DFT results

As measured, Ca3Al2Si3O12 (Ia-3d) has a Debye temperature of 824 K (grossular garnet, 300 K). With r²SCAN, we obtain for Ca3Al2Si3O12 in Ia-3d a high-frequency edge of the phonon DOS of 1010 cm-1, a mean phonon frequency of 477 cm-1, a Debye temperature Θ_D based on the mean phonon frequency ⟨ω⟩ of 914 K, a widest phononic band gap of 160 cm-1, a zero-point vibrational energy of 88.6 meV atom⁻¹ and a specific heat capacity at constant volume c_V (T = 298 K) of 0.729 J/g·K.